formula & space group & case & theory & result \\
\hline
rhombohedral Ca3 Ir1 O6 & #148 & (01$\bar{1}$2) slab, outermost layer CaO$_2$, subsurface Ca & r2SCAN meta-GGA & outward relaxation of surface O atoms relative to the slab center -0.01 Å; outward relaxation of surface Ca atoms relative to the slab center -0.42 Å \\
MnP-type ZrTe & #62 & (100) slab, outermost layer Te, subsurface Zr & r2SCAN meta-GGA & outward relaxation of surface Te atoms relative to the slab center -0.12 Å \\